| Crystal | Space group | Functional | Result |
|---|---|---|---|
| monoclinic Hg3Sb2OF6 | C2 | r²SCAN | net moment 0.00 μB/formula unit |
| tetragonal AgSn2Bi3 | P4bm | r2SCAN+rVV10 | magnetic moment per formula unit 0.00 μB |
| KBe2F5 | C2 | r2SCAN+rVV10 | net moment 0.00 μB/formula unit |
| orthorhombic ThMnCo4 | Cmmm | r²SCAN | total magnetic moment 9.15 μB/formula unit |